revTPSS run on TiHg [P4/mmm] (remark: the magnetic order is undecided) finished: total spin moment = 0.00 μB per formula unit
r2SCAN run on Rb14Si4Te3F24 [R3] finished: total spin moment = 0.00 μB per formula unit
r2SCAN run on barium iron hafnium oxide (BaFe2HfO6) [R32] (remark: another spin order may be lower) finished: total spin moment = 10.00 μB per formula unit
r2SCAN run on Rb2TiO(P2O7) [Pnma] finished: total spin moment = 0.00 μB per formula unit